DFT results

C12H17MnN3 (P-1) was studied in r2SCAN+rVV10 shifted to the HSE06 gap, where its refractive index at long wavelengths equals 1.69, its electronic permittivity equals 2.85, its refractive index at 589 nm equals 1.71, its birefringence at long wavelengths equals 0.107, its birefringence at 589 nm equals 0.114 and its Abbe number equals 37.
Within r2SCAN+rVV10, a neutral niobium-on-tungsten antisite (site 3 of 3) in NbW3S3Se5 (P3m1, #156) (36-atom host supercell) is found to have a density of states within about 0.4 eV of the Fermi level of 0.335 states/eV per atom.
V3MnGa2C2 (P3m1) was studied in DFT (r2SCAN), where its magnetic moment equals 0.36 μB per atom.
Within DFT (r2SCAN), La4MgRu (F-43m, #216) is found to have a bulk modulus of 45 GPa.